Calculations on tetragonal Fr2SeBr4 in I4/mmm with r2SCAN with spin–orbit coupling yield a spin-orbit-induced spin splitting in the valence band of 0.00 meV, a spin-splitting coefficient αVB of 0.00 eV Å, a conduction-band spin splitting Δc of 0.00 meV and a conduction-band spin-splitting constant α of 0.00 eV Å.

Calculations on monoclinic YScIn4N6 in C2/m with r2SCAN yield a B0 of 184 GPa.

Calculations on tetragonal La2Ni2Cu in P4/mbm with r2SCAN yield an unscreened Drude plasma frequency ħω_p of 3.54 eV, a minimum unscreened ħω_p over polarizations of 3.48 eV, a lowest bulk plasmon energy of 11.15 eV, a −Re(ε)/Im(ε) at a wavelength of 633 nm of 0.22, a solar absorptance of an opaque sample of 38 % and a T_vis of a 10 nm film of 23 %.

With r2SCAN+rVV10, we obtain for monoclinic ordered Sr0.2Ca0.8Se in C2/m a minimum calcium–selenium bond distance d_min of 2.93 Å and a minimum strontium–selenium bond distance d_min of 3.05 Å.

With r2SCAN, we obtain for orthorhombic Ba3Au3Zn2 in Cmcm a resistivity–mean free path product along the worst axis of 31.5 ×10⁻¹⁶ Ω m².

With r2SCAN with HSE06 band edges, we obtain for a Li_Zn center in ilmenite-type zinc metagermanate a zero-phonon line (ZPL) for electron capture at q = 0 of 3.48 eV, a Franck–Condon shift for electron capture at charge 0 of 1.18 eV, a mean energy of the phonons coupled to electron capture by a center of charge 0 of 59 meV, a S (Huang–Rhys, lower bound) for e⁻ capture at q = 0 of 19.9, a classical CC-diagram barrier to nonradiative electron trapping by a defect of charge 0 of 1.13 eV and an emission peak energy for radiative electron capture in charge state 0 of 2.31 eV.

With r2SCAN, we obtain for Ba2Ag6ZnGa in R-3m (remark: metallic, and in good metals electrons carry most of the heat) a ratio of bulk modulus to shear modulus of 3.36, a longitudinal sound velocity vL of 3.25 km/s, a vt of 1.50 km/s, a Debye velocity of 1.69 km/s, a Debye temp. of 172 K and a minimum lattice thermal conductivity of 0.41 W/mK.

With r2SCAN, we obtain for NbCu2Zn in P4/mmm an imaginary dielectric function ε2 (interband only) at 0.5 eV of 73, an imaginary dielectric function ε2 (interband only) at 0.75 eV of 40, an imaginary dielectric function ε2 (interband only) at 1 eV of 24, an imaginary dielectric function ε2 (interband only) at 1.25 eV of 16, an imaginary dielectric function ε2 (interband only) at 1.5 eV of 12 and an imaginary dielectric function ε2 (interband only) at 2 eV of 10.

With r2SCAN-L, we obtain for hexagonal ScV2B6 in P6/mmm a density of states N(E) averaged over approximately EF ± 0.2 eV of 0.322 states/eV per atom.

With r2SCAN+rVV10, we obtain for a-Al0.7Sr0.3O1.35 (remark: a learned potential made the glass) a mass per unit volume of 3.54 g/cm^3.

Calculations on the (11-21) surface of V5Ge3 in P63/mcm with r2SCAN yield a workfunction of 4.2 eV.

With r2SCAN, we obtain for monoclinic Sr3Ge2N2 in P2_1/m a theoretical density of 4.63 g/cm^3, a formation energy with respect to competing phases of -11 meV atom⁻¹, a cohesive energy of 4.06 eV/atom and a N(EF) of 0.15 per eV per atom.

Calculations on tetragonal SrHfPt2 in P4/mmm with r2SCAN yield a calculated energy band gap of 0.0 eV.

With SevenNet-0 (machine-learned potential), we obtain for rhombohedral AgCuF6 in R-3 (+1.2% biaxial strain in the (11-20) plane) a lowest zone-center optical phonon frequency (negative if imaginary) of 49.39 1/cm.

Calculations on monoclinic Rb2Au3Sn2 in P2_1/c with r2SCAN yield an average volume of rubidium atoms by Bader partitioning of 31.7 Å3, an average volume of gold atoms by Bader partitioning of 39.0 Å3 and an average volume of tin atoms by Bader partitioning of 28.0 Å3.

With r2SCAN+rVV10 with HSE06 band edges, we obtain for zinc gallium selenide (001) [I-4]/zirconia (001) [P4_2/nmc] a valence-band edge of ZnGa2Se4 above that of ZrO2 of 3.13 eV and a conduction-band edge of ZnGa2Se4 above that of ZrO2 of -0.14 eV.